Calculated properties

formula & space group & case & functional & remark & result \\
\hline
phenacite-type Ge$_3$N$_4$ & - & electron transport & r2SCAN+SOC & - & Seebeck coefficient at 300 K (doping 1e+18 per cm³) -320 μV/K; Seebeck coefficient at 300 K (doping 1e+19 per cm³) -141 μV/K; Seebeck coefficient at 300 K (doping 1e+20 per cm³) -38 μV/K \\
K$_2$H$_7$P$_3$O$_9$ & #2 & p-type transport & r2SCAN+SOC & The holes are so heavy that they may hop rather than move in bands, which the calculation assumes & Seebeck coefficient at 300 K (doping 1e+18 per cm³) 775 μV/K; Seebeck coefficient at 300 K (doping 1e+19 per cm³) 576 μV/K; Seebeck coefficient at 300 K (doping 1e+20 per cm³) 378 μV/K; Seebeck coefficient at 300 K (doping 1e+21 per cm³) 176 μV/K \\
Sr2Pb & Pnma & holes & HSE06+SOC & - & Seebeck coefficient at 300 K (doping 1e+18 per cm³) 318 μV/K; Seebeck coefficient at 300 K (doping 1e+19 per cm³) 188 μV/K; Seebeck coefficient at 300 K (doping 1e+20 per cm³) 77 μV/K; Seebeck coefficient at 300 K (doping 1e+21 per cm³) 15 μV/K \\
Bi4Ge3O12 & I-43d & holes & HSE06+SOC & - & Seebeck coefficient at 300 K (doping 1e+18 per cm³) 644 μV/K; Seebeck coefficient at 300 K (doping 1e+19 per cm³) 446 μV/K; Seebeck coefficient at 300 K (doping 1e+20 per cm³) 252 μV/K; Seebeck coefficient at 300 K (doping 1e+21 per cm³) 86 μV/K \\
In3SbS6 & P21/m & holes & HSE06+SOC & - & Seebeck coefficient at 300 K (doping 1e+18 per cm³) 626 μV/K; Seebeck coefficient at 300 K (doping 1e+19 per cm³) 428 μV/K; Seebeck coefficient at 300 K (doping 1e+20 per cm³) 234 μV/K; Seebeck coefficient at 300 K (doping 1e+21 per cm³) 67 μV/K \\
Hf$_2$Y$_2$O$_5$S$_2$ & #139 & p-type transport & r2SCAN+SOC & - & Seebeck coefficient at 300 K (doping 1e+18 per cm³) 518 μV/K; Seebeck coefficient at 300 K (doping 1e+19 per cm³) 322 μV/K; Seebeck coefficient at 300 K (doping 1e+20 per cm³) 148 μV/K; Seebeck coefficient at 300 K (doping 1e+21 per cm³) 22 μV/K \\
Cu$_3$PS$_4$ & #121 & electron transport & HSE06+SOC & - & Seebeck coefficient at 300 K (doping 1e+18 per cm³) -499 μV/K; Seebeck coefficient at 300 K (doping 1e+19 per cm³) -304 μV/K; Seebeck coefficient at 300 K (doping 1e+20 per cm³) -133 μV/K; Seebeck coefficient at 300 K (doping 1e+21 per cm³) -47 μV/K \\
V$_2$SrO$_6$ & #15 & p-type transport & HSE06+SOC & The holes are so heavy that they may hop rather than move in bands, which the calculation assumes & Seebeck coefficient at 300 K (doping 1e+18 per cm³) 766 μV/K; Seebeck coefficient at 300 K (doping 1e+19 per cm³) 567 μV/K; Seebeck coefficient at 300 K (doping 1e+20 per cm³) 370 μV/K; Seebeck coefficient at 300 K (doping 1e+21 per cm³) 183 μV/K \\
ZnCu$_2$SiSe$_2$S$_2$ & #5 & electron transport & r2SCAN+SOC & - & Seebeck coefficient at 300 K (doping 1e+18 per cm³) -282 μV/K; Seebeck coefficient at 300 K (doping 1e+19 per cm³) -114 μV/K; Seebeck coefficient at 300 K (doping 1e+20 per cm³) -43 μV/K \\
defect chalcopyrite Ga$_2$ZnTe$_4$ & #82 & p-type transport & r2SCAN+SOC & - & Seebeck coefficient at 300 K (doping 1e+18 per cm³) 439 μV/K; Seebeck coefficient at 300 K (doping 1e+19 per cm³) 257 μV/K; Seebeck coefficient at 300 K (doping 1e+20 per cm³) 111 μV/K; Seebeck coefficient at 300 K (doping 1e+21 per cm³) 34 μV/K \\
CH$_3$CsN$_2$O & #19 & electron transport & r2SCAN+SOC & - & Seebeck coefficient at 300 K (doping 1e+18 per cm³) -469 μV/K; Seebeck coefficient at 300 K (doping 1e+19 per cm³) -275 μV/K; Seebeck coefficient at 300 K (doping 1e+20 per cm³) -110 μV/K; Seebeck coefficient at 300 K (doping 1e+21 per cm³) -38 μV/K \\
Ca$_2$SrF$_6$ & #139 & electron transport & HSE06+SOC & - & Seebeck coefficient at 300 K (doping 1e+18 per cm³) -422 μV/K; Seebeck coefficient at 300 K (doping 1e+19 per cm³) -229 μV/K; Seebeck coefficient at 300 K (doping 1e+20 per cm³) -78 μV/K \\